DFT results

Compound; Space group; System; Method; Surface electron affinity [eV]
MgSO4; I41/amd; (110) surface, 4.7 Å film; HISS; 2.11
AuAlS2; C2/c; (001) slab, 8.8 Å film; DFT-HSE06; 3.42
niocalite Ca7NbSi4O17F; -; (11-1) slab, terminated by half a layer of O, with Ca beneath, from the bulk band edges; DFT-r2SCAN; 1.89
TaVO5; P4/n; (100) slab, O-terminated, with O and TaVO beneath, from the bulk band edges; DFT-HSE06; 5.47